DFT results

[DFT-HSE06] orthorhombic ZrCuTlF7 (Cmcm, No. 63): largest unsigned sphere-projected magnetic moment among copper sites = 0.85 μB
[DFT-PBEsol] hexagonal Al6ZrY2 (P6/mmm, No. 191), keeping the Sc2ZrAl6 lattice: phonon-limited basal-plane resistivity at 300 K = 30.09 μΩ-cm, phonon-limited electrical resistivity ρc at 300 K = 6.533 μΩ-cm, λep = 0.218, electronic mean free path ℓ at 300 K = 12.53 nm
[DFT-HSE06] orthorhombic FeMg5GeO8 (Immm, No. 71): net magnetic moment μ = 0.00 μB per atom
[r²SCAN+rVV10] amorphous Si oxynitride with 23% N (remark: a learned potential made the glass; the cells have voids): density = 2.48 g/cm^3
[r²SCAN+rVV10] orthorhombic InBiTe (Pnma, No. 62): per-atom electron population of the occupied Bi(6s) states = 1.8, bismuth 6s band centre (filled states only, valence band top at zero) = -10.33 eV, per-atom electron population of the occupied Bi(6p) states = 3.1, bismuth 6p band centre (filled states only, valence band top at zero) = -2.01 eV, per-atom electron population of the occupied In(5s) states = 1.2, indium 5s band centre (filled states only, valence band top at zero) = -5.53 eV
[DFT-HSE06] orthorhombic Co2NbB4 (Immm, No. 71): volume = 8.2 A^3/atom
[DFT-r2SCAN] Li2IrSi3 (P63/mmc): ωp (E ∥ a) = 4.0 eV, c-axis plasma frequency = 4.7 eV
[r²SCAN+rVV10] Al2SeS2 (C2/m): elastic constant C44 = 33.9 GPa, elastic constant C55 = 4.7 GPa, elastic constant C66 = 13.1 GPa, elastic constant C15 = 1.4 GPa, elastic constant C25 = 0.0 GPa, elastic constant C35 = -5.4 GPa
[DFT-r2SCAN] C15 Ir2La: maximum phonon energy = 23 meV
[DFT-r2SCAN] GdPtAs (P63/mmc): net magnetic moment μ = 2.36 μB per atom
[DFT-r2SCAN] HfCrAl (Imma): plasma energy ħω_p = 2.34 eV, RMS Fermi velocity = 2.06 ×10⁵ m/s, product of electrical resistivity ρ and carrier mean free path λ = 20.5 ×10⁻¹⁶ Ω m², ωp,min = 2.22 eV, largest intraband plasma frequency = 2.46 eV, best-axis ρλ = 18.0 ×10⁻¹⁶ Ω m²
[r²SCAN+rVV10] Ag(BF4)2 (C2/m): calculated lowest direct bandgap = 0.97 eV
[HSE06+D3] tetragonal carbon dioxide (CO2) (P42/mnm, No. 136), pressure: 4 GPa: dilatation ΔV/V = -21.79 %
[PET-MAD-S 1.6 (machine-learned potential)] HfNb2Mo (Immm): lowest optical phonon frequency at Γ (imaginary shown as negative) = 132.1 cm-1
[DFT-r2SCAN] Y4CoB14 (P4/mnc): Y-site Vzz = -5.83 ×10²¹ V/m², yttrium electric field gradient (EFG) asymmetry parameter = 0.24, Co-site Vzz = 6.61 ×10²¹ V/m², cobalt electric field gradient (EFG) asymmetry parameter = 0.00, size of the Co NMR quadrupolar coupling CQ = 67.1 MHz, highest Co NQR frequency = 14.4 MHz
[DFT-r2SCAN] tetragonal Cu8Ba3TlTe2Se6 (P4/mmm, No. 123), (1 1 3) surface: electron work function = 4.30 eV
[r²SCAN+SOC] orthorhombic sodium monouranate (Na2UO4) (Pbam, No. 55), holes: S (900 K, doping 1e+18 cm⁻³) = 794 μV/K, S (900 K, doping 1e+19 cm⁻³) = 596 μV/K, S (900 K, doping 1e+20 cm⁻³) = 398 μV/K, S (900 K, doping 1e+21 cm⁻³) = 206 μV/K
[r²SCAN+SOC] W2MoTe4Se2 (P3m1), holes (remark: The undoped crystal's own electrons and holes change the coefficient by 10 μV/K or more up to 10¹⁸ per cm³ at 300 K, up to 10¹⁹ at 600 K and up to 10²⁰ at 900 K, and the second set's often at heavier doping and lower temperature too. Those values, of which some even have their sign reversed, hang on the gap, and on giving electrons and holes the same relaxation time. r2SCAN usually makes a gap too narrow. HSE06 gives these bands a gap of 0.38 eV): S (600 K, doping 1e+18 cm⁻³) = -67 μV/K, S (600 K, doping 1e+19 cm⁻³) = 100 μV/K, S (600 K, doping 1e+20 cm⁻³) = 106 μV/K, S (600 K, doping 1e+21 cm⁻³) = 72 μV/K
[r²SCAN+rVV10] single-layer BiOI in contact with IrTe2: interfacial separation d_int = 3.674 Å, WF of the contact = 5.139 eV
[r²SCAN+SOC] Tl2Ag2HfTe4 (C2/m): r2SCAN+SOC band gap = 0.24 eV
[r²SCAN with HSE06 band edges] orthorhombic BeGeN2 (Pna21, No. 33), C_N, at (0.09, 0.63, 0.39), Wyckoff 4a: unpaired-electron count n_unp at a net charge of +1 = 0.00, unpaired-electron count n_unp at a net charge of 0 = 1, unpaired-electron count n_unp at a net charge of -1 = 0.00
[DFT-r2SCAN] tetragonal ordered CaPd2Ga1.5Al0.5 (P-4m2, No. 115): real part of the dielectric function at 633 nm = -16, Im(ε) at 633 nm = 12
[DFT-r2SCAN] Ca5AgAl2 (I4/mcm): imaginary part of the dielectric constant due to interband transitions at 0.5 eV = 83, imaginary part of the dielectric constant due to interband transitions at 0.75 eV = 40, imaginary part of the dielectric constant due to interband transitions at 1 eV = 25, imaginary part of the dielectric constant due to interband transitions at 1.25 eV = 34, imaginary part of the dielectric constant due to interband transitions at 1.5 eV = 19, imaginary part of the dielectric constant due to interband transitions at 2 eV = 11
[DFT-r2SCAN] orthorhombic MnNbB2 (Pnma, No. 62): Nb-site Vzz = 5.09 ×10²¹ V/m², niobium electric field gradient (EFG) asymmetry parameter = 0.43, size of the Nb NMR quadrupolar coupling CQ = 39.4 MHz, highest Nb NQR frequency = 6.46 MHz, Mn-site Vzz = -2.73 ×10²¹ V/m², manganese electric field gradient (EFG) asymmetry parameter = 0.85